DFT results

tetragonal SnSi3 (P-4m2) was studied in r²SCAN+rVV10, where its magnetic moment per formula unit equals 0.00 μB.
Within rev-vdW-DF2, rhombohedral Lu2Mg2Rh3Te8 (R-3m) is found to have a magnetic moment of 0.00 μB per formula unit.